At the r2SCAN+rVV10 level, Cs$_{2}$VAs$_{2}$ in Ibam shows a volume of the conventional unit cell (20 atoms) of 705.0 Å³. According to DFT-PBEsol, BaPdAuGa in R3m has a cell volume V (hexagonal axes) of 286.8 Å³ and a number of formula units Z of 3. At the r2SCAN+rVV10 level, SrLa$_{4}$Te$_{5}$ in I4/mmm shows a cell volume V of 683.8 Å³ and a number of atoms in the cell of 20. According to DFT-r2SCAN, Cu(NH$_{3}$)Cl in I2$_{1}$3 has a conventional cell volume of 584.2 Å³ and a number of atoms in the cell of 48. At the PET-OMat-S (machine-learned potential) level, V$_{2}$AlC in R$\bar{3}$m shows a cell volume V (hexagonal axes) of 147.0 Å³, a number of formula units Z of 3 and a volume per atom of 12.25 Å³. According to DFT-PBEsol, CrTi$_{4}$NbN$_{6}$ in P$\bar{3}$m1 has a cell volume (Z = 1) of 112.2 Å³. According to DFT-PBEsol, MgZn$_{3}$Ge$_{4}$As$_{8}$ in P1 has a unit cell volume of 366.6 Å³, a number of atoms in the cell of 16 and a volume per atom of 22.91 Å³. According to r2SCAN+SOC, BaZn in Pm$\bar{3}$m has a volume of the conventional unit cell (Z = 1) of 68.02 Å³.